DFT results

C15 HfMo2 by r²SCAN → specific heat at 300 K 0.195 J/(g K), electrons part of heat capacity 1.2 J/(mol K)
cubic Mg3Ta2Al18 (Fd-3m, no. 227) by r²SCAN → specific heat at 300 K 0.580 J/(g K), electrons part of heat capacity 5 J/(mol K)
orthorhombic Sc3S (Cmcm, no. 63) by r²SCAN → specific heat at 300 K 0.573 J/(g K), electrons part of heat capacity 2.0 J/(mol K)
orthorhombic IrGe (Pnma, no. 62) by r²SCAN → specific heat at 300 K 0.184 J/(g K), electrons part of heat capacity 0.8 J/(mol K)
tetragonal SrPd2P2 (I4/mmm, no. 139) by r²SCAN → specific heat at 300 K 0.342 J/(g K), electrons part of heat capacity 1.5 J/(mol K)
tetragonal SrRu2P2 (I4/mmm, no. 139) by r²SCAN → specific heat at 300 K 0.321 J/(g K), electrons part of heat capacity 1.0 J/(mol K)
cubic ordered W0.875Mo0.125 (Im-3m, no. 229) by r²SCAN → specific heat at 300 K 0.139 J/(g K), electrons part of heat capacity 0.4 J/(mol K)
CaNbO3 (Pnma) by r²SCAN → specific heat at 300 K 0.571 J/(g K), electrons part of heat capacity 1.0 J/(mol K)
NbMnSi (P-62m) by r²SCAN → specific heat at 300 K 0.383 J/(g K), electrons part of heat capacity 1.2 J/(mol K)
hexagonal tungsten carbide (WC) (P-6m2, no. 187) by r²SCAN → specific heat at 300 K 0.181 J/(g K), electrons part of heat capacity 0.2 J/(mol K)
YCuIn (P-62m) by r²SCAN → specific heat at 300 K 0.281 J/(g K), electrons part of heat capacity 0.9 J/(mol K)
HfGe (Fm-3m) by r²SCAN → specific heat at 300 K 0.191 J/(g K), electrons part of heat capacity 0.2 J/(mol K)